First-principles data

Compound  Symmetry  Method  Exciton radius in the hydrogenic Wannier-Mott model [Å]  Exciton binding energy in the hydrogenic Wannier model [eV]
copper gallium sulfide (CuGaS₂)  Cm  the Wannier-Mott model (on r2SCAN's masses and permittivity)  33.1  0.028
B₂Cu₂Se₅Zn  C2  the Wannier-Mott model (on r2SCAN's masses and permittivity)  38.8  0.022
wurtzite-kesterite Ag₂S₄SiZn  -  the Wannier-Mott model (on r2SCAN's masses and permittivity)  17.6  0.070
Au₃RbTe₂  P3̄m1  the Wannier-Mott model (on r2SCAN's masses and permittivity)  13.7  0.085
LiInSe2  Pna21  the Wannier-Mott model (on r2SCAN's masses and permittivity)  15.9  0.085
Ga4As2Se3  Imm2  the Wannier-Mott model (on r2SCAN's masses and permittivity)  44.2  0.019
Cu2MgGeSe4  I-4  the Wannier-Mott model (on r2SCAN's masses and permittivity)  67.0  0.011
AsCa₂H  Cmcm  the Wannier-Mott model (on r2SCAN's masses and permittivity)  19.8  0.051